crystal  symmetry  case  method  remark  result
InAl3P3Sb  P3m1  -  r²SCAN  -  crystallographic density Dx 3.568 g/cc; mean distance to the closest neighbouring atom 2.436 Å; unit-cell parameter a 4.058 Å; unit-cell parameter c 13.40 Å; mean distance d_avg of the 4 nearest atoms from the Al site 2.485 Å
Sr2Ca3Rh2  C2/m  -  r²SCAN  -  λ_dip (reflectance) 490 nm; reflectance at the dip minimum 48 %
C20H20N2O8Zn  P-1  -  HSE06  -  theoretical band-gap energy 2.63 eV
NbMnFeSn  F-43m  -  r²SCAN  -  bulk elastic modulus 135 GPa
WMo  P4/nmm  (101) surface, ending in 2 Mo over WMo and, on the other side, ending in WMo over 2 W  r²SCAN  -  mean E_surf 3.45 J m⁻²; tensile surface stress averaged over both faces and all in-plane directions 1.6 N/m
amorphous Ge46Si17Se37  -  -  r2SCAN+rVV10  a learned potential made the glass  constant-volume specific heat (harmonic approximation, 500 K) 0.358 J g⁻¹ K⁻¹; constant-volume specific heat (harmonic approximation, 600 K) 0.362 J g⁻¹ K⁻¹
SnGeO3  R-3  -  r2SCAN and r2SCAN+rVV10  -  static k value 9.8
La2Tc2O7  Fd-3m  -  r²SCAN  -  energy above the convex hull 0.0 meV per atom; crystal binding energy relative to isolated atoms 6.34 eV atom⁻¹; crystallographic density Dx 6.62 g/cc
Pb3Sn2GeTe6  C2/m  -  r2SCAN+rVV10  -  principal component of the electric field gradient at the tin site 0.61 ×10²¹ V/m²; EFG asymmetry (Sn) 0.24; principal component of the electric field gradient at the germanium site -0.76 ×10²¹ V/m²; EFG asymmetry (Ge) 0.06; modulus of the germanium nuclear quadrupole coupling e²Qq/h 3.60 MHz; frequency of the uppermost Ge NQR line 0.600 MHz
Hf4CuGe4  C2/m  -  r²SCAN  -  C44 104 GPa; C55 58.7 GPa; C66 78.4 GPa; C15 -2.2 GPa; C25 -2.2 GPa; C35 22.2 GPa
Li as an interstitial at the interface of GaP on Si(001)  -  0.84×10¹⁴ per cm²  r²SCAN  -  energy change on moving the impurity from bulk silicon to the interface 0.02 eV; bulk-to-interface segregation energy ΔE_seg (GaP bulk reference) -0.35 eV
LaPd4In2  I4/mmm  -  r²SCAN  -  heat of formation -0.76 eV atom⁻¹
cubic gallium(III) arsenide  -  Si atom occupying an As lattice site, in the growth that favours it most  r2SCAN with HSE06 band edges  -  formation energy with the Fermi level at midgap 0.26 eV
wolframite indium tantalate  -  -  r2SCAN+D4  -  isotropic shear modulus 76.9 GPa; effective isotropic Young modulus Y 203 GPa; isotropic Poisson ratio ν 0.323; elastic stiffness constant C11 276 GPa; elastic stiffness constant C12 160 GPa; elastic stiffness constant C13 159 GPa
Ti2Rh  I4/mmm  -  r²SCAN  -  phonon free energy Fph(50 K) 40 meV per atom; phonon free energy Fph(100 K) 38 meV per atom; phonon free energy Fph(200 K) 25 meV per atom; phonon free energy Fph(298 K) 1 meV per atom; phonon free energy Fph(600 K) -111 meV per atom; phonon free energy Fph(1000 K) -319 meV per atom
Zn2HfO4(201) surface  C2/m  a half-occupied layer of O termination above a half-occupied layer of Hf, a half-occupied layer of O and Zn, from the bulk band edges  r²SCAN  -  surface ionization potential (IP) 5.99 eV